r2SCAN run on CaSnS₃ (R3̄), at 600 kelvin finished: median mean free path of heat-carrying phonons = 23 nm, median group velocity of heat-carrying phonons = 2.6 km s⁻¹, median phonon scattering time for heat-carrying modes = 7.5 ps
r2SCAN run on lithium borocarbide (P6₃/mmc), at 600 kelvin finished: median mean free path of heat-carrying phonons = 14 nm, median group velocity of heat-carrying phonons = 9.3 km s⁻¹, median phonon scattering time for heat-carrying modes = 1.6 ps
r2SCAN+U run on Ba₃Fe₂PtO₉ (P6₃mc), at 300 kelvin finished: median mean free path of heat-carrying phonons = 16 nm, median group velocity of heat-carrying phonons = 2.7 km s⁻¹, median phonon scattering time for heat-carrying modes = 5.8 ps
r2SCAN run on CuWO₃F₂ (P2₁/m), at 600 kelvin finished: median mean free path of heat-carrying phonons = 2.6 nm, median group velocity of heat-carrying phonons = 2.4 km s⁻¹, median phonon scattering time for heat-carrying modes = 1.1 ps
r2SCAN run on ε-ditungsten carbide, at 300 kelvin finished: median mean free path of heat-carrying phonons = 40 nm, median group velocity of heat-carrying phonons = 2.0 km s⁻¹, median phonon scattering time for heat-carrying modes = 27 ps
r2SCAN+rVV10 run on AgGaSnS₄ (I4̄), at 600 kelvin finished: median mean free path of heat-carrying phonons = 24 nm, median group velocity of heat-carrying phonons = 1.8 km s⁻¹, median phonon scattering time for heat-carrying modes = 12 ps
r2SCAN run on CuMnSbS₄ (Imma), at 300 kelvin finished: median mean free path of heat-carrying phonons = 82 nm, median group velocity of heat-carrying phonons = 2.7 km s⁻¹, median phonon scattering time for heat-carrying modes = 22 ps
r2SCAN run on SrB₂C₂ (I4/mcm), at 300 kelvin finished: median mean free path of heat-carrying phonons = 33 nm, median group velocity of heat-carrying phonons = 6.6 km s⁻¹, median phonon scattering time for heat-carrying modes = 4.7 ps
r2SCAN+U run on Bi₂NiGaO₆ (R3), at 600 kelvin finished: median mean free path of heat-carrying phonons = 25 nm, median group velocity of heat-carrying phonons = 2.4 km s⁻¹, median phonon scattering time for heat-carrying modes = 8.8 ps
r2SCAN+rVV10 run on Ba₂YInS₅ (Cmc2₁), at 300 kelvin finished: median mean free path of heat-carrying phonons = 24 nm, median group velocity of heat-carrying phonons = 1.9 km s⁻¹, median phonon scattering time for heat-carrying modes = 12 ps
r2SCAN run on L10 MnIr, at 300 kelvin finished: median mean free path of heat-carrying phonons = 49 nm, median group velocity of heat-carrying phonons = 2.4 km s⁻¹, median phonon scattering time for heat-carrying modes = 18 ps
r2SCAN run on NaYbSiO₄ (Pnma), at 600 kelvin finished: median mean free path of heat-carrying phonons = 17 nm, median group velocity of heat-carrying phonons = 2.8 km s⁻¹, median phonon scattering time for heat-carrying modes = 6.2 ps
r2SCAN run on GaAl₇O₁₂ (R3̄), at 600 kelvin finished: median mean free path of heat-carrying phonons = 33 nm, median group velocity of heat-carrying phonons = 5.7 km s⁻¹, median phonon scattering time for heat-carrying modes = 5.3 ps
r2SCAN+U+rVV10 run on CsTi₂Cl₇ (P2₁/m), at 300 kelvin finished: median mean free path of heat-carrying phonons = 7.5 nm, median group velocity of heat-carrying phonons = 1.6 km s⁻¹, median phonon scattering time for heat-carrying modes = 5.2 ps
r2SCAN run on La3AgSnS7 (P63), at 300 K finished: median mean free path of heat-carrying phonons = 36 nm, median group velocity of heat-carrying phonons = 2.2 km s⁻¹, median phonon scattering time for heat-carrying modes = 16 ps
r2SCAN run on Sr₂LuRuO₆ (P2₁/c), at 600 kelvin finished: median mean free path of heat-carrying phonons = 10 nm, median group velocity of heat-carrying phonons = 2.8 km s⁻¹, median phonon scattering time for heat-carrying modes = 3.7 ps
r2SCAN+rVV10 run on ZnMnGa₄Se₈ (C2), at 600 kelvin finished: median mean free path of heat-carrying phonons = 44 nm, median group velocity of heat-carrying phonons = 2.1 km s⁻¹, median phonon scattering time for heat-carrying modes = 21 ps
r2SCAN run on rhodium diantimonide (P2₁/c), at 300 kelvin finished: median mean free path of heat-carrying phonons = 89 nm, median group velocity of heat-carrying phonons = 2.3 km s⁻¹, median phonon scattering time for heat-carrying modes = 34 ps
r2SCAN run on Zn₂GaPN₄ (I4̄), at 300 kelvin finished: median mean free path of heat-carrying phonons = 290 nm, median group velocity of heat-carrying phonons = 4.4 km s⁻¹, median phonon scattering time for heat-carrying modes = 62 ps
r2SCAN run on yttrium carbodiimide (C2/m), at 600 kelvin finished: median mean free path of heat-carrying phonons = 17 nm, median group velocity of heat-carrying phonons = 3.5 km s⁻¹, median phonon scattering time for heat-carrying modes = 3.9 ps
r2SCAN run on CsGdMo₂O₈ (P2/c), at 300 kelvin finished: median mean free path of heat-carrying phonons = 2.5 nm, median group velocity of heat-carrying phonons = 1.6 km s⁻¹, median phonon scattering time for heat-carrying modes = 1.9 ps
r2SCAN run on low-temperature Ru₂Ge₃, at 600 kelvin finished: median mean free path of heat-carrying phonons = 10 nm, median group velocity of heat-carrying phonons = 2.9 km s⁻¹, median phonon scattering time for heat-carrying modes = 3.2 ps
r2SCAN run on RhNbO₄ (P2/c), at 600 kelvin finished: median mean free path of heat-carrying phonons = 22 nm, median group velocity of heat-carrying phonons = 3.5 km s⁻¹, median phonon scattering time for heat-carrying modes = 5.2 ps
r2SCAN+rVV10 run on 3R-Lu₂CCl₂, at 600 kelvin finished: median mean free path of heat-carrying phonons = 25 nm, median group velocity of heat-carrying phonons = 2.4 km s⁻¹, median phonon scattering time for heat-carrying modes = 7.4 ps
r2SCAN+rVV10 run on InSbTe3 (R3m), at 300 K finished: median mean free path of heat-carrying phonons = 10 nm, median group velocity of heat-carrying phonons = 1.4 km s⁻¹, median phonon scattering time for heat-carrying modes = 6.3 ps
r2SCAN run on TbAsSe (Pnma), at 300 kelvin finished: median mean free path of heat-carrying phonons = 19 nm, median group velocity of heat-carrying phonons = 2.0 km s⁻¹, median phonon scattering time for heat-carrying modes = 10 ps
r2SCAN run on aluminum monoxycarbide (P4̄m2), at 300 kelvin finished: median mean free path of heat-carrying phonons = 38 nm, median group velocity of heat-carrying phonons = 5.4 km s⁻¹, median phonon scattering time for heat-carrying modes = 6.3 ps
r2SCAN+U run on NaGe2VO6 (C2/c), at 600 K finished: median mean free path of heat-carrying phonons = 8.8 nm, median group velocity of heat-carrying phonons = 3.3 km s⁻¹, median phonon scattering time for heat-carrying modes = 2.5 ps
r2SCAN run on V₄Co₅Sb₅ (I4̄), at 300 kelvin finished: median mean free path of heat-carrying phonons = 120 nm, median group velocity of heat-carrying phonons = 2.9 km s⁻¹, median phonon scattering time for heat-carrying modes = 35 ps
r2SCAN run on BaSbF₅ (Pbcm), at 300 kelvin finished: median mean free path of heat-carrying phonons = 8.7 nm, median group velocity of heat-carrying phonons = 1.7 km s⁻¹, median phonon scattering time for heat-carrying modes = 4.6 ps
r2SCAN+U run on MgFeGe2O6 (C2/c), at 300 K finished: median mean free path of heat-carrying phonons = 72 nm, median group velocity of heat-carrying phonons = 3.5 km s⁻¹, median phonon scattering time for heat-carrying modes = 18 ps
r2SCAN+U run on MgV₄O₁₀ (P1̄), at 600 kelvin finished: median mean free path of heat-carrying phonons = 20 nm, median group velocity of heat-carrying phonons = 3.5 km s⁻¹, median phonon scattering time for heat-carrying modes = 5.0 ps